## BaHf4Se8 (R-3m, #166)
DFT-r2SCAN results
ρ: 6.37 g cm⁻³
decomposition energy (negative if stable): -9 meV per atom
E_coh per atom: 5.34 eV per atom
total DOS at the Fermi energy: 0.33 per eV per atom

## glassy Co–Ta–P (71 at.% Co, 18 at.% Ta and 11 at.% P)
DFT-r2SCAN results
remark: a learned potential made the glass
mass density: 10.7 g cm⁻³

## Sc2Te3 (Fddd, #70)
DFT-r2SCAN results
ρ: 5.17 g cm⁻³
decomposition energy (negative if stable): -52 meV per atom
E_coh per atom: 4.42 eV per atom
experimental value: Sc2Te3 (phase not stated): density 5.29 g/cm³, cohesive energy 4.38 eV per atom (heats of formation)

## MoSi2-type FeAl2 (I4/mmm, #139), spin polarisation off
DFT-r2SCAN results
ρ: 4.88 g cm⁻³
E_coh per atom: 4.20 eV per atom

## VB4 (Immm, #71)
DFT-r2SCAN results
ρ: 3.996 g cm⁻³
mean nearest-neighbour distance: 1.843 Å
unit-cell edge length a: 2.901 Å
unit cell dimension b: 4.853 Å
lattice constant c: 5.560 Å
average V-site bond length (12 nearest neighbors): 2.208 Å

## Sc3Zr2N5 (I4/mmm)
r2SCAN+rVV10 results
ρ: 5.56 g cm⁻³
decomposition energy (negative if stable): 1 meV per atom
E_coh per atom: 7.07 eV per atom
total DOS at the Fermi energy: 0.19 per eV per atom

## amorphous Hf83Lu17 oxide
r2SCAN+rVV10 results
remark: a learned potential made the glass
mass density: 9.414 g cm⁻³
E: 145 GPa
average coordination number of the cations: 6.41
average bond length d_avg: 2.131 Å
formation energy per atom: -3.75 eV per atom

## Ca7Cu16MgS16 (P-3m1, #164)
r2SCANh results
ρ: 4.49 g cm⁻³
decomposition energy (negative if stable): 10 meV per atom

## Li7O3 (P-3m1, #164)
DFT-r2SCAN results
ρ: 1.68 g cm⁻³
decomposition energy (negative if stable): 15 meV per atom
E_coh per atom: 3.73 eV per atom
total DOS at the Fermi energy: 0.05 per eV per atom

## BiIn4Te3 (I4/mmm, #139)
DFT-r2SCAN results
ρ: 7.21 g cm⁻³
decomposition energy (negative if stable): 67 meV per atom
total DOS at the Fermi energy: 0.35 per eV per atom

## YZnO2F (R3m, #160)
DFT-r2SCAN results
ρ: 5.18 g cm⁻³
decomposition energy (negative if stable): 152 meV per atom
E_coh per atom: 5.46 eV per atom

## Mg3Pb3Se5Te (P3m1, #156)
DFT-PBEsol results
ρ: 5.212 g cm⁻³
mean nearest-neighbour distance: 2.713 Å
unit-cell edge length a: 4.284 Å
lattice constant c: 24.39 Å
average Pb-site bond length (4 nearest neighbors): 2.979 Å

## Ta2AlC MAX phase
DFT-r2SCAN results
ρ: 11.67 g cm⁻³
decomposition energy (negative if stable): 5 meV per atom
E_coh per atom: 7.37 eV per atom
total DOS at the Fermi energy: 0.31 per eV per atom
experimental value: density 11.82 g/cm³ (theoretical density from lattice parameters)

## β-InSe (P63/mmc)
DFT (LDA) results
ρ: 5.74 g cm⁻³
decomposition energy (negative if stable): -20 meV per atom
experimental value: density 5.55 g/cm³ (hexagonal)

## ZrNbPt6 (P4/mmm)
DFT-r2SCAN results
ρ: 17.60 g cm⁻³
decomposition energy (negative if stable): 101 meV per atom
E_coh per atom: 6.57 eV per atom
total DOS at the Fermi energy: 0.63 per eV per atom

## Li4Mg2GaAl (Cmm2, #35)
DFT-r2SCAN results
ρ: 2.06 g cm⁻³
decomposition energy (negative if stable): 12 meV per atom
E_coh per atom: 2.21 eV per atom
total DOS at the Fermi energy: 0.28 per eV per atom

## HfZr2Ta2O11 (Pnna, #52)
DFT-r2SCAN results
ρ: 7.59 g cm⁻³
decomposition energy (negative if stable): 33 meV per atom
E_coh per atom: 7.49 eV per atom

## HfZrPdCu (Amm2, #38)
DFT-r2SCAN results
ρ: 10.1 g cm⁻³

## glassy Co–Ta–B (77 at.% Co, 16 at.% Ta and 7 at.% B)
DFT-r2SCAN results
remark: a learned potential made the glass
mass density: 10.764 g cm⁻³
mean coordination number (MCN): 12.285
average bond length d_avg: 2.537 Å
formation energy per atom: 0.045 eV per atom

## YCuTe2 (P-3m1)
r2SCAN+rVV10 results
ρ: 5.98 g cm⁻³
E_coh per atom: 4.35 eV per atom

## NaNi2ScO6 (C2/m, #12)
r2SCAN+U+rVV10 results
ρ: 3.88 g cm⁻³
decomposition energy (negative if stable): 127 meV per atom

## HfTa3O6 (R-3)
DFT-r2SCAN results
ρ: 9.77 g cm⁻³
decomposition energy (negative if stable): 2 meV per atom
E_coh per atom: 7.61 eV per atom

## Pt2AgAu5 (I4/mmm, #139)
DFT-r2SCAN results
ρ: 18.26 g cm⁻³
mean nearest-neighbour distance: 2.870 Å
unit-cell edge length a: 5.788 Å
lattice constant c: 8.051 Å
mean separation ⟨d⟩ between silver and its 12 closest neighbors: 2.878 Å
mean separation ⟨d⟩ between gold and its 12 closest neighbors: 2.878 Å

## Bi3Te2Se (P-3m1, #164)
r2SCAN+D4 results
ρ: 7.89 g cm⁻³
decomposition energy (negative if stable): 1 meV per atom
total DOS at the Fermi energy: 0.04 per eV per atom